Ba₂Ag₈Se₇ (space group Pmn2₁) by DFT (r2SCAN) → electron effective mass m* 0.33 mₑ
KAgZn₂Cl₆ (space group C2/c) by r²SCAN+rVV10 → electron effective mass m* 0.43 mₑ
C15H18O5S2 (space group Cc) by r²SCAN+rVV10 → electron effective mass m* 14.00 mₑ
K₃CeY₂Se₆ (space group C2/m) by r²SCAN+rVV10 → electron effective mass m* 1.30 mₑ
C₄H₄Br₂ (space group P1̄), using the C₄H₄I₂ cell parameters by rVV10 → electron effective mass m* 1.50 mₑ
Cd2HgZnTe4 (space group Pmm2) by DFT (r2SCAN) → electron effective mass m* 0.07 mₑ
WTeSe (space group P-6m2) by r²SCAN+rVV10 → electron effective mass m* 0.47 mₑ
FrLiCdS2 (space group I-4m2) by r²SCAN+rVV10 → electron effective mass m* 0.24 mₑ
SiSe2 (space group P-3m1), +2.25% biaxial strain in the (0001) plane by DFT (LDA) (remark: doubtful: the gap is so narrow that the bands may be inverted) → electron effective mass m* 0.27 mₑ
La2NiGaO6 (space group C2/m), spins ferromagnetic by hybrid DFT (HSE06) → electron effective mass m* 1.63 mₑ
BaBiO₂(NO₃) (space group Cm) by DFT (r2SCAN) → electron effective mass m* 5.90 mₑ
CsLuS₂ (space group P6₃/mmc) by r²SCAN+rVV10 → electron effective mass m* 0.46 mₑ